Simulation summary

Crystal & Space group & System & Method & Remark & Result \\
\hline
Ca3La3(BO3)5 & P6_3mc & at 600 K & r2SCAN meta-GGA & - & third-order anharmonic force in classically sampled thermal configurations as a percent of the harmonic force 19; percentage contribution of four-phonon processes to the scattering of heat-carrying phonons 14; coherences' conductivity κC as a percentage of total lattice thermal conductivity 58 \\
Au3Zn2Al & Cmmm & - & PET-OMAD-S (machine-learned potential) & without LO-TO splitting & ω_max(Γ) 252 cm⁻¹ \\
Ti3ZnGa2 & P4/mmm & - & r2SCAN meta-GGA & - & avg. Im ε_inter for λ from 800 to 2500 nm 33 \\
RbNiCoCl6 & P312 & - & r²SCAN+U+rVV10 & - & shortest Co–Cl distance 2.27 Å; shortest Ni–Cl distance 2.39 Å; shortest Rb–Cl distance 3.22 Å \\
Sc8InS4 & I4/m & - & r2SCAN meta-GGA & metallic, and in good metals electrons carry most of the heat & electron thermal conductivity ke at 300 K (WF law) 14 W/mK; bulk-to-shear modulus ratio 1.90; longitudinal wave speed cL 6.08 km/s; sound velocity vT (shear mode) 3.38 km/s; mean acoustic wave velocity 3.77 km/s; T_Debye 408 K; minimal lattice thermal conductivity (k_min) 0.95 W/mK \\
Ag6GaAl & P4/mmm & - & r2SCAN meta-GGA & - & avg. Bader charge (Ag) -0.21 e; avg. Bader charge (Ga) 0.25 e; avg. Bader charge (Al) 1.02 e \\
SrY2S4 & Pnma & CB electrons & r²SCAN + spin-orbit coupling & - & Seebeck coefficient S at T = 300 K and doping concentration 1e+18 cm⁻³ -436 μV/K; Seebeck coefficient S at T = 300 K and doping concentration 1e+19 cm⁻³ -243 μV/K; Seebeck coefficient S at T = 300 K and doping concentration 1e+20 cm⁻³ -87 μV/K; Seebeck coefficient S at T = 300 K and doping concentration 1e+21 cm⁻³ -22 μV/K \\
Ca6AlN5 & P63/mcm & - & r2SCAN meta-GGA & - & mean Bader atomic volume of calcium 13.8 Å^3; mean Bader atomic volume of aluminum 6.4 Å^3; mean Bader atomic volume of nitrogen 23.6 Å^3 \\
Cs2CaCd2S4 & C2/m & - & r²SCAN+SOC & - & hole eff. mass (directional harmonic avg.) 0.917 m0 \\
ZB GaAs & - & Si_Ga–V_Ga complex & HSE06 hybrid DFT & another spin is within 0.1 eV & total magnetic moment in charge state 0 2 Bohr magnetons \\
SrCuCrTe3 & Cmcm & - & r²SCAN+rVV10 & - & atomic volume 25.8 Å^3/atom \\
CaCu5Ga7 & Imm2 & - & r2SCAN meta-GGA & - & hyperbolic spectral bandwidth Δ(ħω) 0.00 eV; avg. Im ε_inter for λ from 800 to 2500 nm 55 \\